Simulation summary

| Compound | Symmetry | Theory | Result |
|---|---|---|---|
| rutile MoO2 | P42/mnm | PBEsol | conventional cell volume (Z = 2) 67.38 Å³ |
| wurtzite SiGe | P63mc | PBEsol | conventional cell volume 84.81 Å³; number of formula units Z 2 |
| Ca3 O6 Rh1 | Fm-3m, No. 225 | SCAN | conventional cell volume (Z = 4) 529.1 Å³; volume per atom 13.23 Å³ |
| In1 Ti2 W1 | P4/mmm, No. 123 | WC | conventional cell volume (Z = 1) 68.07 Å³ |
| C15 Fe1 Si16 | P3m1, No. 156 | r2SCAN | conventional cell volume 343.0 Å³; number of atoms in the cell 32 |
| Cr1 O2 Sn1 | P6_3/mmc, No. 194 | HSE06 | conventional cell volume 105.6 Å³; number of atoms in the cell 8 |
| Cd3Zn2Se4Te | R3m | HISS+SOC | conventional cell volume (hexagonal axes) 818.2 Å³; number of formula units Z 3; volume per atom 27.27 Å³ |
| Ca1 F4 Sr1 | P4/mmm, No. 123 | PET-OMAD-S (machine-learned potential) | conventional cell volume 87.43 Å³; number of formula units Z 1 |